DFT results

AgIn7Sr2 [P-4m2, #115] by r2SCAN meta-GGA → E_form -0.40 eV/atom
FeMo2Pt [P4/mmm, #123] by r2SCAN meta-GGA → E_form -0.06 eV/atom
MnRhGa [P63/mmc] by r2SCAN meta-GGA → E_form -0.54 eV/atom
AuMg8Sn2 [Immm, #71] by r2SCAN meta-GGA → E_form -0.21 eV/atom